Ni$_{13}$Tb$_{3}$B$_{2}$ in No. 191; DFT (r2SCAN); ε$_{1}$ at 633 nm: -5.6; imaginary permittivity ε″ at 633 nm: 25
ULa$_{2}$K$_{2}$Se$_{6}$ in No. 12; r2SCAN+rVV10; magnitude of the La quadrupole coupling constant: 28.3 MHz; frequency of the uppermost La NQR line: 6.06 MHz
HgH$_{2}$F$_{4}$ in No. 70; DFT (r2SCAN); E$_{hull}$: 0.0 meV/atom; cohesive energy E$_{c}$: 2.87 eV atom⁻¹; crystallographic density D$_{x}$: 6.05 g/cm³; formation enthalpy with spin-orbit coupling: -1.624 eV atom⁻¹
CuPd$_{3}$Sr$_{4}$ in No. 25; DFT (r2SCAN); unscreened free-electron (Drude) plasma energy: 3.47 eV; smallest eigenvalue of the unscreened plasma frequency tensor: 3.06 eV; lowest bulk plasmon energy: 6.46 eV; plasmonic figure of merit −ε′/ε″ at 633 nm: 0.13; solar absorptance of an opaque sample: 49 %; visible light transmittance of a 10 nm film: 40 %
CdCu$_{2}$GeSe$_{2}$S$_{2}$ in No. 5; derived from AMSET without the carriers' screening of phonons (r2SCAN's bands fitted to HSE06's, with spin-orbit coupling), and from the phonons' Boltzmann equation (r2SCAN); ZT_max (p-type, T = 600 K, κ$_{ph}$ scaled from 300 K): 0.59
CdBa$_{2}$ in No. 139, (110) surface plane, thickness t = 11.9 Å; DFT (LDA); calculated electronic band gap: 0.00 eV
AlZr$_{2}$Si$_{2}$ in No. 15, (010) surface plane, thickness t = 5.2 Å; rMS-RPBEl (remark: doubtful: the k-mesh, or the interpolation on it, may be too coarse); WF: 3.69 eV
CaHOF in No. 31, (100) surface plane, thickness t = 7.0 Å; hybrid DFT (HSE06); calculated minimum direct band gap: 5.898 eV
ErBi2O4I in P4/mmm, temperature: 600 K; DFT (r2SCAN); phonon thermal conductivity in the a direction inside one 100 nm grain: 3.0 W/m·K; single-grain lattice thermal conductivity κ$_{l}$ (b axis, 100 nm grain): 3.0 W/m·K; intragrain lattice thermal conductivity along c for a grain size of 100 nm: 0.57 W/m·K
ZnNdAsO in No. 129, (102) surface plane, terminated by ZnO over As, from the bulk band edges; hybrid DFT (HSE06) (remark: 4f levels left out); VBM depth below vacuum: 4.25 eV
Bi$_{2}$SnCd in No. 225; r2SCAN+rVV10; calculated band-gap energy (incl. SOC): 0.00 eV
Cu$_{3}$YBa$_{4}$O$_{9}$ in No. 223; DFT (r2SCAN); CIE 1976 lightness: 34; CIELAB a*: 0.00; yellowness (b*): -12; C* value in CIELAB color space: 12
Sn$_{4}$MoNb in No. 140; DFT (r2SCAN); DOS at the Fermi level (SOC included): 0.20 per eV per atom
Ti4Zn2O in Fd-3m, (111) surface; DFT (r2SCAN); surface formation energy: 1.90 J/m2
GaScO$_{3}$ in No. 194, conduction electrons; HSE06 + SOC; peak relaxation-time-normalized power factor at 300 K: 2.5 ×10¹⁰ W/(m K² s); peak relaxation-time-normalized power factor at 900 K: 14 ×10¹⁰ W/(m K² s)
ordered Ba$_{0.5}$Sr$_{0.5}$AgTeF in No. 99, $\mathrm{V_{Te}}$, Wyckoff site 1a, x = 0, y = 0, z = 0.81; hybrid DFT (HSE06) (remark: further charges may be stable); (2+/0) charge transition level above the VBM: 0.65 eV; (2+/0) charge transition level below the CBM: 1.63 eV; acceptor ionization energy (0/1-): 2.05 eV; (0/1-) charge transition level below the CBM: 0.23 eV
Nb2Ru3Ge2 in R3m, electrons; HSE06 + SOC; thermoelectric power (TEP) at 300 K with doping of 1e+18 per cubic centimetre: -446 μV/K; thermoelectric power (TEP) at 300 K with doping of 1e+19 per cubic centimetre: -252 μV/K; thermoelectric power (TEP) at 300 K with doping of 1e+20 per cubic centimetre: -88 μV/K; thermoelectric power (TEP) at 300 K with doping of 1e+21 per cubic centimetre: -23 μV/K
GaAuZr in No. 187; DFT (r2SCAN); volume-normalised absorption cross-section of a small spherical particle in water over 400–700 nm: 12 μm²/μm³; volume-normalised absorption cross-section of a small spherical particle in water over 700–1350 nm: 3.4 μm²/μm³
Pd3Cd2In in Cmmm; DFT (r2SCAN); partial DOS of Pd 4d states at E$_{F}$ per eV and Pd atom: 0.22; partial DOS of Cd 4d states at E$_{F}$ per eV and Cd atom: 0.009; partial DOS of In 5s states at E$_{F}$ per eV and In atom: 0.092; partial DOS of In 5p states at E$_{F}$ per eV and In atom: 0.48
TiCrAgSe$_{4}$ in No. 46; DFT (r2SCAN); E$_{hull}$: 12 meV/atom; cohesive energy E$_{c}$: 3.90 eV atom⁻¹; crystallographic density D$_{x}$: 5.55 g/cm³
Ba5V3O12F in P63/m, Pm on Ba's site, site 4f at 1/3 2/3 0.0; r2SCAN with HSE06 band edges (remark: further charges may be stable; 4f levels left out); (1+/0) charge transition level above the VBM: 4.75 eV
ZnTl$_{2}$Se$_{4}$ in No. 82; r2SCAN+rVV10; calculated spin-orbit-corrected direct band-gap energy: 0.44 eV
ZrTeSe$_{2}$ in No. 6; HSE06+D3(BJ); calculated electronic band gap: 0.00 eV
CoLa$_{2}$Sr in No. 166; DFT (r2SCAN); DOS at the Fermi level: 0.77 per eV per atom